compound & symmetry & case & method & remark & result \\
\hline
Pb2Se3 & C2/c & on the lattice of Pb2Te3 & GGA-PBEsol & - & average nearest-neighbor distance ⟨d_NN⟩ 2.673 Å; ⟨d⟩ from the Se site to its 6 NNs 3.314 Å \\
AuAlSe2 & Ibam & evaluated at temperature T = 600 K & r2SCAN+rVV10 & - & frequency at 50% cumulative lattice thermal conductivity 34 cm⁻¹; frequency at 90% cumulative lattice thermal conductivity 151 cm⁻¹ \\
Ni2CuAl2 & P3m1 & - & GGA-PBEsol & - & electron-phonon resistivity at 300 K 11.4 uOhm cm \\
Sc3Al5O12 & Ia-3d & evaluated at temperature T = 300 K & r²SCAN & - & third- to second-order force ratio F_3/F_2 in percent at classical thermal displacements 13; percent 4-phonon contribution to τ⁻¹ of heat-carrying phonons 4; 100 × κ_C/(κ_P + κ_C) 32 \\
Tl6SBr4 & P4/mnc & - & r2SCAN+rVV10 & - & calculated minimum direct band gap 1.81 eV; calculated band gap with SOC 1.58 eV \\
LaRu2Ga3 & Cmcm & - & r²SCAN & - & worst-axis ρ_0λ 22.9 ×10⁻¹⁶ Ω m² \\
HfW2O8 & P-3m1 & - & HSE06+D3 & - & calculated bandgap energy 5.26 eV \\
SnPtS3Se & Cm & As atom occupying a Se lattice site (AsSe) (next to 3 Sn), 1 of 6 replaced & HSE06+D3(BJ) & - & calculated widest band gap in the vicinity of the Fermi level 1.353 eV; calculated energy gap between occupied and unoccupied states 0.000 eV \\
YH2Cl & P6/mmm & (11-20) surface, 7.6 Å film & PET-MAD-S 1.6 (machine-learned potential) & - & surface energy 0.51 J/m2 \\
rhenium(10-10) [P6_3/mmc] on a praseodymium oxytelluride (103) [I4/mmm] substrate & - & - & r2SCAN+rVV10 & this method failed a lab check: work of separation & ideal work of separation 2.15 J/m2 \\
MgZn2CrN4 & Pmn21 & - & r²SCAN & - & highest infrared-active longitudinal optical mode frequency 869 cm⁻¹ \\
Sc2HfNiIr2Al3 & Amm2 & - & r²SCAN & - & ε″ (interband, 3 eV) 14; ε″ (interband, 5 eV) 9.0 \\
Pb4Cd2Se5Te & P-3m1 & - & r²SCAN & without LO-TO splitting & maximum zone-center phonon frequency (no LO-TO splitting) 155 cm⁻¹ \\
As4Te4SeS & P2/m & - & r2SCAN+rVV10 & - & heat of formation -0.05 eV per atom \\
amorphous C60B18N17H5 at 2.467 g/cm³ & - & - & r2SCAN+rVV10 & a learned potential made the glass & harmonic c_V at 500 K 1.32 kJ/(kg K); harmonic c_V at 600 K 1.49 kJ/(kg K) \\
K2LiVO4 & C2/m & free carriers (electrons) & r2SCAN with spin–orbit coupling & The electrons are so heavy that they may hop rather than move in bands, which the calculation assumes & (PF/τ)_max (300 K) 6.9 ×10¹⁰ W/(m K² s); (PF/τ)_max (600 K) 6.6 ×10¹⁰ W/(m K² s); (PF/τ)_max (900 K) 5.7 ×10¹⁰ W/(m K² s) \\